Simulation summary

| Crystal | Space group | Method | Remark | Result |
|---|---|---|---|---|
| W4Se7Te | Pm | PBE+D3(BJ) | - | volume of the conventional unit cell 245.3 Å³; number of formula units Z 1 |
| Zr4VGe3 | I4/mcm | vdW-DF3-opt1 | - | cell volume V 569.9 Å³; number of formula units Z 4 |
| ScCoH6 | R-3m | GAM | - | conventional cell volume (hexagonal axes, Z = 3) 160.6 Å³ |
| LaPt2Si | R-3m | PET-MAD-S 1.6 (machine-learned potential) | - | unit-cell volume (hexagonal axes) 240.9 Å³; number of atoms in the cell 12 |
| SrCaRu2P2 | Imma | optB88-vdW | - | unit-cell volume 545.3 Å³; number of formula units Z 4 |
| ordered Cd0.25Mg0.75O | Amm2 | DFT-LDA | - | conventional cell volume (16 atoms) 212.4 Å³; volume per atom 13.27 Å³ |
| Lu2Pd5PtSi | Cm | GGA-PBEsol | - | volume of the unit cell (Z = 2) 301.2 Å³ |
| ZrWMn | Imma | r²SCAN | - | unit-cell volume (Z = 4) 202.8 Å³; volume per atom 16.90 Å³ |
| Ta6W5Co | Immm | r²SCAN | - | unit cell volume (24 atoms) 393.7 Å³ |
| Cs2CrO4 | Pnma | revPBE+D3 | - | volume of the unit cell (Z = 4) 630.6 Å³ |
| SiSBr2 | P21/c | r2SCAN+D4 | - | unit cell volume (16 atoms) 485.1 Å³ |
| Hg2GeTe4 | I-42m | r2SCAN+rVV10 | - | cell volume (Z = 2) 460.3 Å³; volume per atom 32.88 Å³ |
| TlLuF4 | Pmc21 | optB86b-vdW | - | unit cell volume 187.0 Å³; number of atoms in the cell 12; volume per atom 15.58 Å³ |
| ordered CdSe0.5S0.5 | P-4m2 | WC | - | unit cell volume (4 atoms) 104.4 Å³ |
| As2O3 (arsenic trioxide) | Fdd2 | PET-OMAD-S (machine-learned potential) | - | cell volume V (Z = 8) 735.0 Å³ |
| Fe5Co4Ni | P4/m | GGA-PBEsol | - | cell volume (10 atoms) 109.9 Å³; volume per atom 10.99 Å³ |
| Al2PAs | P-4m2 | DFT-LDA | - | volume of the conventional unit cell 85.56 Å³; number of formula units Z 1; volume per atom 21.39 Å³ |
| PbSnO3 | R32 | GGA-PBEsol | - | unit-cell volume (hexagonal axes, Z = 6) 443.3 Å³; volume per atom 14.78 Å³ |
| GaAl2P3 | Cc | r²SCAN | - | cell volume V (Z = 4) 490.3 Å³ |
| CdTe (cadmium telluride) | P6422 | r²SCAN | - | conventional cell volume (Z = 3) 188.6 Å³; volume per atom 31.44 Å³ |
| AgZnGaS3 | Cm | r²SCAN | - | unit cell volume (Z = 2) 250.4 Å³ |
| SrNbO3 | Pnma | r²SCAN | - | cell volume 261.6 Å³; number of formula units Z 4 |
| N | Immm | MACE-MPA-0+D3(BJ) (machine-learned potential) | - | cell volume (4 atoms) 92.62 Å³; volume per atom 23.15 Å³ |
| BeZnSnGeP4 | C2 | r²SCAN | - | cell volume 319.2 Å³; number of formula units Z 2 |
| Zr2TaRu6In3 | Cmmm | r²SCAN | - | unit cell volume 397.6 Å³; number of formula units Z 2 |
| Ag2ZrTeO6 | R-3 | r2SCAN+rVV10 | - | unit cell volume (hexagonal axes) 365.4 Å³; number of atoms in the cell 30 |
| CdHgZn2Te2Se2 | Cm | Stillinger-Weber (force field) | - | unit cell volume (16 atoms) 449.8 Å³; volume per atom 28.11 Å³ |
| ordered Sn0.75Ge0.25O | Cm | DFT-LDA | doubtful: the cell's symmetry or starting geometry may have kept it from a lower structure | unit-cell volume 256.0 Å³; number of atoms in the cell 16 |
| Al6BAs7 | R3m | r²SCAN | - | volume of the unit cell (hexagonal axes) 909.1 Å³; number of formula units Z 3 |
| MnFeGa2F10 | C2/m | GGA-PBEsol | - | unit cell volume (Z = 2) 360.9 Å³; volume per atom 12.89 Å³ |
| CdZnSe2 | P3m1 | PET-MAD-S 1.6 (machine-learned potential) | - | unit-cell volume 102.8 Å³; number of formula units Z 1; volume per atom 25.70 Å³ |
| K3LiBr4 | Pm-3m | PBE+D3 | - | unit cell volume 266.2 Å³; number of formula units Z 1; volume per atom 33.28 Å³ |